First-principles data

compound; space group; theory; result
CdIn2GeN4; I-42m; DFT (LDA); "volume of the conventional unit cell 220.9 Å³; number of formula units Z 2"
As2S3; P6_3cm; r2SCAN+rVV10; volume of the conventional unit cell (10 atoms) 255.3 Å³
W3TiC4; P-6m2; DFT-PBEsol; volume of the conventional unit cell (Z = 1) 82.56 Å³
Y3Bi5Se5S7; Pm; r2SCAN+rVV10; "volume of the conventional unit cell 498.4 Å³; number of atoms in the cell 20"
BeTe; F-43m; DFT-HSE06; "volume of the conventional unit cell 178.9 Å³; number of atoms in the cell 8; volume per atom 22.36 Å³"
bixbyite-type Tm2S3; -; HSEsol; "volume of the conventional unit cell 1898 Å³; number of formula units Z 16; volume per atom 23.73 Å³"
CaMg3Ti4O12; R3; DFT-r2SCAN; "volume of the conventional unit cell (hexagonal axes) 640.2 Å³; number of formula units Z 3; volume per atom 10.67 Å³"
Mn2O(PO4); I41/amd; DFT-PBE; "volume of the conventional unit cell 373.1 Å³; number of atoms in the cell 32"
Ba3In2O6; I4/mmm; DFT-r2SCAN; "volume of the conventional unit cell 382.4 Å³; number of atoms in the cell 22"
Nb2VC2; R-3m; DFT-r2SCAN; "volume of the conventional unit cell (hexagonal axes) 180.4 Å³; number of atoms in the cell 15; volume per atom 12.03 Å³"
YFeC; P4_2/mmc; DFT-r2SCAN; "volume of the conventional unit cell 95.82 Å³; number of atoms in the cell 6"
Pb2Cd2S3Se; R-3m; DFT (LDA); volume of the conventional unit cell (hexagonal axes, 24 atoms) 540.4 Å³